{"compound": "Au3 Ba2 Ga4 Pt1", "space_group": "P-4m2", "method": "r2SCAN", "cell volume [Å³]": 223.6, "number of atoms in the cell": 10, "volume per atom [Å³]": 22.36}
{"compound": "Ga2 In2 P3 Sb1", "space_group": "Amm2", "method": "PET-MAD-S 1.6 (machine-learned potential)", "unit cell volume (16 atoms) [Å³]": 399.2, "volume per atom [Å³]": 24.95}
{"compound": "Al1 In1 Se3", "space_group": "Cm", "method": "r2SCAN", "unit cell volume [Å³]": 491.3, "number of atoms in the cell": 20}
{"compound": "Nb4AsP3", "space_group": "C2", "method": "HSE06", "volume of the unit cell [Å³]": 256.6, "number of atoms in the cell": 16}
{"compound": "Cd4 Mg1 Te6 Zn1", "space_group": "Cm", "method": "PBE", "unit cell volume [Å³]": 834.1, "number of formula units Z": 2}
{"compound": "Li1 Mg5 O8 Ta1", "space_group": "Immm", "method": "r2SCAN", "unit cell volume (Z = 2) [Å³]": 308.4}
{"compound": "Al1 Ga1 N1 Sb1", "space_group": "Pmm2", "method": "PBE", "cell volume V [Å³]": 75.82, "number of atoms in the cell": 4}
{"compound": "normal spinel ZnFe2O4", "method": "HSE06", "volume of the unit cell [Å³]": 602.0, "number of formula units Z": 8}